PBEsol gives Sn5STe4 (space group Imm2) (at the lattice parameters of Ge5STe4) an average DOS within approximately ±0.2 eV of the Fermi level of 0.170 states/eV per atom. r2SCAN predicts that Ni3N (nickel nitride) (space group P6322) has an average DOS within approximately ±0.2 eV of the Fermi level of 0.569 states/eV per atom. HSE06 gives Pd3Pt2Fe3 (space group R-3m) (remark: not the ground state) an average DOS within approximately ±0.2 eV of the Fermi level of 0.393 states/eV per atom, a spin polarisation near the Fermi level of -46.69 % and a highest spin moment of any atom of 3.616 μB. MS0 gives BaSrNi2Sn2 (space group Cm) (+1.5% (001) biaxial strain) an average DOS within approximately ±0.2 eV of the Fermi level of 0.593 states/eV per atom. SCAN predicts that Y2Sb (space group P4/nmm) has an average DOS within approximately ±0.2 eV of the Fermi level of 0.742 states/eV per atom. PBEsol predicts that HfZr2N (010) (space group Immm) (film thickness 6.6 Å) has an average DOS within approximately ±0.2 eV of the Fermi level of 0.768 states/eV per atom. r2SCAN predicts that CdSn2S3 (space group I4/mmm) has an average DOS within approximately ±0.2 eV of the Fermi level of 0.041 states/eV per atom. HSE06 predicts that LaAgSi (space group I41md) has an average DOS within approximately ±0.2 eV of the Fermi level of 0.477 states/eV per atom. WC gives Ni2AgIn4 (space group R-3m) an average DOS within approximately ±0.2 eV of the Fermi level of 0.475 states/eV per atom. WC gives Ti4C2AsP (space group P-6m2) (at the lattice parameters of Ti4C2SbP) an average DOS within approximately ±0.2 eV of the Fermi level of 0.636 states/eV per atom. TM gives SrMgPdGe2 (space group I-4m2) an average DOS within approximately ±0.2 eV of the Fermi level of 0.336 states/eV per atom. PBEsol predicts that Hf3MoSi2 (space group Cmmm) has an average DOS within approximately ±0.2 eV of the Fermi level of 0.663 states/eV per atom, a Hill-averaged shear modulus G_H of 66.06 GPa, a polycrystalline Young's modulus (Hill) of 174.2 GPa, a Poisson's ratio (Voigt–Reuss–Hill average) of 0.319, a longitudinal acoustic velocity (polycrystalline average) of 4.714 km/s and a v_t (polycrystal) of 2.433 km/s. HSE06 gives VCu (space group P4/mmm) an average DOS within approximately ±0.2 eV of the Fermi level of 0.748 states/eV per atom, an avg. Fermi velocity v_F of 5.293 10⁵ m/s, an elastic stiffness coefficient c11 of 323.4 GPa, an elastic stiffness coefficient c12 of 62.55 GPa, an elastic stiffness coefficient c13 of 143.7 GPa and an elastic stiffness coefficient c33 of 223.9 GPa. HISS predicts that Ti3Mo5 (space group P-4m2) has an average DOS within approximately ±0.2 eV of the Fermi level of 0.874 states/eV per atom. PBEsol gives In2B3Sb5 (space group R3m) (remark: doubtful) an average DOS within approximately ±0.2 eV of the Fermi level of 0.379 states/eV per atom. LDA predicts that Li6Si (space group R-3m) has an average DOS within approximately ±0.2 eV of the Fermi level of 0.279 states/eV per atom. rev-vdW-DF2 predicts that Ta2B (space group R3m) has an average DOS within approximately ±0.2 eV of the Fermi level of 0.614 states/eV per atom. MN15-L gives CuGePSe (space group R3m) an average DOS within approximately ±0.2 eV of the Fermi level of 0.099 states/eV per atom. MS2 gives Ir2InGa (space group P4/mmm) an average DOS within approximately ±0.2 eV of the Fermi level of 0.313 states/eV per atom and an avg. Fermi velocity v_F of 7.832 10⁵ m/s. TM gives ReO3 (space group P6/mmm) an average DOS within approximately ±0.2 eV of the Fermi level of 0.207 states/eV per atom and an avg. Fermi velocity v_F of 7.118 10⁵ m/s. r2SCAN predicts that MoSeTe (space group P3m1) (at the lattice parameters of MnSeTe) has an average DOS within approximately ±0.2 eV of the Fermi level of 0.495 states/eV per atom and an avg. Fermi velocity v_F of 1.819 10⁵ m/s. HSE06 gives TiRuAgAl (space group I-4m2) an average DOS within approximately ±0.2 eV of the Fermi level of 0.470 states/eV per atom and an avg. Fermi velocity v_F of 4.864 10⁵ m/s. WC gives Y3RuZn2 (space group P4/mmm) an average DOS within approximately ±0.2 eV of the Fermi level of 0.831 states/eV per atom. PBEsol gives Y3LuB4 (space group Cm) (+1.6% biaxial strain in (001), no Poisson relaxation) an average DOS within approximately ±0.2 eV of the Fermi level of 0.645 states/eV per atom, a strain-induced change in total energy of 6.305 meV per atom and an average in-plane normal stress (+ tensile, − compressive) of 3.470 GPa. PBEsol+SOC predicts that NbPSe (space group P4/nmm) (on the lattice of UPSe) has an average DOS within approximately ±0.2 eV of the Fermi level of 0.699 states/eV per atom. HSEsol predicts that WAl2 (space group Cmcm) has an average DOS within approximately ±0.2 eV of the Fermi level of 0.172 states/eV per atom. rVV10 predicts that NiAu4 (space group I4/mmm) has an average DOS within approximately ±0.2 eV of the Fermi level of 0.489 states/eV per atom. PBEsol gives a (100) surface slab of Zn2In3 (with a thickness of about 11 Å) an average DOS within approximately ±0.2 eV of the Fermi level of 0.450 states/eV per atom. LDA predicts that TaNb3Ni2 (space group Fmm2) has an average DOS within approximately ±0.2 eV of the Fermi level of 1.176 states/eV per atom. HSE06 predicts that Ba2IrO6 (space group Fm-3m) (+1.5% (110) biaxial strain) (remark: doubtful: the cells may be in different spin or electronic states, so their differences needn't come from the stated change) has an average DOS within approximately ±0.2 eV of the Fermi level of 0.476 states/eV per atom, a strain-induced change in total energy of 1.407 meV per atom and an average in-plane normal stress (+ tensile, − compressive) of 1.185 GPa. HSE06 gives Sc3Rh4Zn (10-10) (space group R-3m) (film thickness 6.4 Å) an average DOS within approximately ±0.2 eV of the Fermi level of 0.327 states/eV per atom. r2SCAN gives TaIrGe (space group P-62m) (on the lattice of TaNiGe) an average DOS within approximately ±0.2 eV of the Fermi level of 0.743 states/eV per atom.